Compound	Symmetry	Functional	E above hull [meV atom⁻¹]	Cohesive energy [eV atom⁻¹]	DOS at EF [per eV per atom]	Bare Sommerfeld coefficient [mJ/(mol K²)]	ρ [g cm⁻³]
tetragonal Al6Zn2Ba	P4/mmm, #123	r2SCAN	65	3.07	0.33	7.11	4.00
orthorhombic Al9Cu2Sr3	Immm, #71	r2SCAN	95	3.47	0.36	12.0	3.61